{"compound": "tetragonal CaRuO3", "space_group": "I4/mcm, no. 140", "method": "AM05", "total magnetic moment [μB per formula unit]": 0.06}